Computed values

Formula	Case	Functional	Remark	Result
amorphous Al2O3	Al-site S (S_Al), ⟨…⟩ over sites	HSE	this method missed its lab check; a learned potential made the glass; often inside a band	Et − EV, vertical transition +2 → +3 -1.05 eV; vertical trap depth below the conduction band edge for q = +2 → +3 6.52 eV
amorphous SrTiO3	F at an interstitial site (F_i), ⟨…⟩ over sites	HSE	this method missed its lab check; a learned potential made the glass	Et − EV, vertical transition 0 → -1 3.01 eV; vertical trap depth below the conduction band edge for q = 0 → -1 1.83 eV
amorphous Si4N2O5	Si-site Hf (Hf_Si), ⟨…⟩ over sites	HSE	this method missed its lab check in oxides; a learned potential made the glass; HSE06 spreads holes too much in silica; only 1 of 6 sites gave a value	Et − EV, vertical transition +1 → 0 1.04 eV; vertical trap depth below the conduction band edge for q = +1 → 0 4.29 eV
amorphous SiN1.333	N-site P (P_N), ⟨…⟩ over sites	HSE	this method missed its lab check in oxides; a learned potential made the glass	Et − EV, vertical transition +1 → 0 1.81 eV; vertical trap depth below the conduction band edge for q = +1 → 0 2.46 eV
amorphous Si2N2O	Li at an interstitial site (Li_i), ⟨…⟩ over sites	HSE	this method missed its lab check in oxides; a learned potential made the glass; only 1 of 6 sites gave a value	Et − EV, vertical transition 0 → +1 1.23 eV; vertical trap depth below the conduction band edge for q = 0 → +1 3.01 eV
amorphous La2Si2O7	O self-interstitial (O_i), ⟨…⟩ over sites	HSE	this method missed its lab check; a learned potential made the glass; only 1 of 6 sites gave a value	Et − EV, vertical transition -1 → 0 0.33 eV; vertical trap depth below the conduction band edge for q = -1 → 0 5.84 eV
amorphous Sc2O3	O-site H (H_O), ⟨…⟩ over sites	HSE	this method missed its lab check; a learned potential made the glass	Et − EV, vertical transition 0 → +1 3.61 eV; vertical trap depth below the conduction band edge for q = 0 → +1 1.87 eV; Et − EV, vertical transition -1 → 0 3.92 eV; vertical trap depth below the conduction band edge for q = -1 → 0 1.60 eV
amorphous HfO2	Cl at an interstitial site (Cl_i), ⟨…⟩ over sites	HSE	this method missed its lab check; a learned potential made the glass	Et − EV, vertical transition +1 → 0 5.38 eV; vertical trap depth below the conduction band edge for q = +1 → 0 0.24 eV; Et − EV, vertical transition 0 → -1 2.86 eV; vertical trap depth below the conduction band edge for q = 0 → -1 2.73 eV
amorphous Nb2O5	interstitial Ni, mean over sites	HSE	this method missed its lab check; a learned potential made the glass	Et − EV, vertical transition +3 → +2 2.59 eV; vertical trap depth below the conduction band edge for q = +3 → +2 1.72 eV; Et − EV, vertical transition +1 → +2 2.11 eV; vertical trap depth below the conduction band edge for q = +1 → +2 2.20 eV
amorphous ZnSnO3	Zn-site Li (Li_Zn), ⟨…⟩ over sites	HSE	this method missed its lab check; a learned potential made the glass	Et − EV, vertical transition 0 → -1 2.06 eV; vertical trap depth below the conduction band edge for q = 0 → -1 0.46 eV
amorphous InGaZnO4	Ga-site Se (Se_Ga), ⟨…⟩ over sites	HSE	this method missed its lab check; a learned potential made the glass; often inside a band	Et − EV, vertical transition +2 → +3 -0.34 eV; vertical trap depth below the conduction band edge for q = +2 → +3 3.08 eV; Et − EV, vertical transition +1 → +2 -0.32 eV; vertical trap depth below the conduction band edge for q = +1 → +2 3.06 eV
amorphous Y2O3	Y-site Au (Au_Y), ⟨…⟩ over sites	HSE	this method missed its lab check; a learned potential made the glass; only 3 of 6 sites gave a value	Et − EV, vertical transition +1 → 0 2.31 eV; vertical trap depth below the conduction band edge for q = +1 → 0 2.94 eV
amorphous Zr2Al2O7	Co on Al's site, mean over sites	HSE	this method missed its lab check; a learned potential made the glass; only 1 of 6 sites gave a value	Et − EV, vertical transition -1 → -2 5.65 eV; vertical trap depth below the conduction band edge for q = -1 → -2 -0.11 eV
amorphous GeO2	Ge-site C (C_Ge), ⟨…⟩ over sites	HSE	this method missed its lab check; a learned potential made the glass; only 3 of 6 sites gave a value	Et − EV, vertical transition -1 → 0 2.10 eV; vertical trap depth below the conduction band edge for q = -1 → 0 3.11 eV
amorphous TeO2	F on O's site, mean over sites	HSE	this method missed its lab check; a learned potential made the glass; only 2 of 6 sites gave a value	Et − EV, vertical transition -1 → 0 0.86 eV; vertical trap depth below the conduction band edge for q = -1 → 0 3.11 eV
amorphous AlN	Al-site Au (Au_Al), ⟨…⟩ over sites	HSE	this method missed its lab check in oxides; a learned potential made the glass	Et − EV, vertical transition +1 → 0 1.41 eV; vertical trap depth below the conduction band edge for q = +1 → 0 2.13 eV; Et − EV, vertical transition 0 → -1 2.48 eV; vertical trap depth below the conduction band edge for q = 0 → -1 1.03 eV; Et − EV, vertical transition -1 → 0 0.55 eV; vertical trap depth below the conduction band edge for q = -1 → 0 2.99 eV
amorphous TiO2	O-site C (C_O), ⟨…⟩ over sites	HSE	this method missed its lab check; a learned potential made the glass	Et − EV, vertical transition +1 → +2 2.05 eV; vertical trap depth below the conduction band edge for q = +1 → +2 2.20 eV; Et − EV, vertical transition +1 → 0 3.95 eV; vertical trap depth below the conduction band edge for q = +1 → 0 0.29 eV; Et − EV, vertical transition 0 → +1 2.12 eV; vertical trap depth below the conduction band edge for q = 0 → +1 2.12 eV
amorphous La2O3	La-site vanadium, ⟨…⟩ over sites	HSE	this method missed its lab check; a learned potential made the glass	Et − EV, vertical transition +2 → +1 3.85 eV; vertical trap depth below the conduction band edge for q = +2 → +1 0.91 eV; Et − EV, vertical transition +1 → +2 1.17 eV; vertical trap depth below the conduction band edge for q = +1 → +2 3.59 eV; Et − EV, vertical transition +1 → 0 4.48 eV; vertical trap depth below the conduction band edge for q = +1 → 0 0.30 eV
amorphous SiO2	Si-site Ir (Ir_Si), ⟨…⟩ over sites	HSE	this method missed its lab check; a learned potential made the glass; HSE06 spreads holes too much in silica; often inside a band	Et − EV, vertical transition -1 → -2 8.04 eV; vertical trap depth below the conduction band edge for q = -1 → -2 -0.54 eV
amorphous ZrO2	Zr-site Yb (Yb_Zr), ⟨…⟩ over sites	HSE	this method missed its lab check; a learned potential made the glass; only 1 of 6 sites gave a value	Et − EV, vertical transition -1 → 0 0.05 eV; vertical trap depth below the conduction band edge for q = -1 → 0 5.21 eV